Calculated properties

crystal, symmetry, system, method, remark, elastic Debye temperature θD [K]
LiNaAl2Se4, I-42m, on the lattice of LiAgAl2Se4, DFT-r2SCAN, -, 208.6
HfGeO4, Cmmm, -, DFT-HSE06, -, 594.7
AgHfPO5, #15, -, HISS, -, 383.1
CsRbK2Cl4, #10, -, DFT-PBEsol, -, 182.0
Nb8Ni3Au, C2/m, -, DFT-PBEsol, -, 361.1
Pb2Cu2ZnO2S2, #139, -, DFT-PBEsol, -, 278.9
BiY2FeO6, #146, -, DFT-PBEsol, not the ground state, 375.5
YAsO3, #160, -, DFT-PBEsol, -, 297.1
Sr4CdS5, #139, -, DFT-HSE06, -, 322.4
SrFe2NAs, #63, -, DFT-r2SCAN, -, 476.2
MgPb2SnSe4, C2/m, -, DFT-PBEsol, -, 226.1
Ti2NbGeSi5, #5, -, DFT-PBEsol, -, 686.5
Ti2NbMo3, #12, -, PET-MAD-S 1.6 (machine-learned potential), -, 347.6
TaNiCu, #187, -, DFT-PBEsol, -, 356.0
Cd5Cu, #65, -, PET-OMAD-S (machine-learned potential), -, 116.2
Ti2ZnGe, #123, -, DFT-PBEsol, -, 449.1
Bi4O4TeS, Cmmm, -, MACE-MPA-0 (machine-learned potential), -, 188.6
TiPtCu2, #63, -, DFT-PBEsol, -, 316.9
Cd3CoO4, #221, -, PET-OMat-S (machine-learned potential), not the ground state, 351.4
MgIn2SiN4, #121, -, DFT-r2SCAN, -, 537.2
Zn3Sb2O6, P21/c, -, DFT-r2SCAN, -, 243.8
BaIn2O4, #139, -, rev-vdW-DF2, -, 354.9
La3YSb4, #65, -, DFT-PBEsol, -, 232.4
HfPdGeSi, Pmn21, -, DFT-r2SCAN, -, 287.6
Ti6SnPb, Pm-3, 1 + 1 superlattice, MACE-MPA-0 (machine-learned potential), -, 300.5
CaAgO2, C2/m, -, DFT-r2SCAN, -, 409.0
SrZrBi2O8, #12, -, DFT-PBEsol, doubtful: it relaxed to a cell whose proportions differ from the given one's by over 8%, 397.5
Cs2PdHg2Cl8, #12, -, rVV10, -, 139.3
La3GaAl4O12, #8, -, MACE-MPA-0+D3(BJ) (machine-learned potential), -, 458.3
MgY2MnB, #123, -, DFT-PBEsol, -, 394.8
monoclinic Ag2CO3, -, under 8 GPa pressure, DFT-PBEsol, -, 284.8
Sr3Ca3As4P2, P-62m, -, MACE-MPA-0 (machine-learned potential), -, 297.6